[r2SCAN] LiSr₂AlO₄ (Cmc2₁): density = 4.20 g/cm³, cohesive energy = 5.43 eV/atom
[r2SCAN+U] potassium hexachloromanganate(IV) (Fm-3m): density = 2.51 g/cm³, energy above competing phases = -31 meV/atom; vs expt.: density = 2.56 g/cm³ (K2PtCl6 type, powder, X-ray density)
[r2SCAN+rVV10] Bi₃GaO₆ (R3): density = 9.21 g/cm³, energy above competing phases = 124 meV/atom, cohesive energy = 4.17 eV/atom
[r2SCAN] SrSbF₅ (Pbcm): density = 4.66 g/cm³, energy above competing phases = -32 meV/atom, cohesive energy = 4.52 eV/atom
[r2SCAN+rVV10] Zn₄TeCl₆ (P6₃mc): density = 2.88 g/cm³, energy above competing phases = 45 meV/atom, cohesive energy = 2.77 eV/atom
[r2SCAN] Ca₃ScPd₁₂Ge₂ (P2₁/m): density = 8.35 g/cm³, energy above competing phases = 18 meV/atom, cohesive energy = 4.46 eV/atom, states at Fermi level = 0.25 per eV per atom
[r2SCAN] ThVS₃ (Pnma): density = 6.15 g/cm³, cohesive energy = 5.81 eV/atom
[r2SCAN] La₂ZnSiO₆ (R-3): density = 6.90 g/cm³, cohesive energy = 6.23 eV/atom
[r2SCAN] Y₂SbO₂ (I4/mmm): density = 5.61 g/cm³, energy above competing phases = -20 meV/atom, cohesive energy = 6.27 eV/atom, states at Fermi level = 0.13 per eV per atom
[r2SCAN+rVV10] rhombohedral CaC₆: density = 2.59 g/cm³, energy above competing phases = 31 meV/atom, cohesive energy = 7.00 eV/atom, states at Fermi level = 0.20 per eV per atom
[r2SCAN] CaNi₄Si (P-6m2): density = 6.19 g/cm³, energy above competing phases = 55 meV/atom, cohesive energy = 4.57 eV/atom, states at Fermi level = 0.67 per eV per atom
[r2SCAN] Ni₄Sb (C2/m): density = 9.76 g/cm³, cohesive energy = 4.29 eV/atom, states at Fermi level = 0.829 per eV per atom
[r2SCAN] Be₃TaBO₇ (R3m): density = 5.05 g/cm³, cohesive energy = 6.67 eV/atom
[r2SCAN] KMnO4 (R-3m): density = 2.45 g/cm³, cohesive energy = 4.06 eV/atom; vs expt.: KMnO4 (Pnma): cohesive energy = 2203.8 kJ/mol (298 K); KMnO4 (orthorhombic, Pnma): density = 2703 kg/m³ (298 K)
[PBE] mu-phase Ta₇Fe₆: density = 13.92 g/cm³, energy above competing phases = -8 meV/atom, cohesive energy = 6.84 eV/atom, states at Fermi level = 1.01 per eV per atom
[r2SCAN+U] Fe₄O₅ (Cmcm): density = 5.55 g/cm³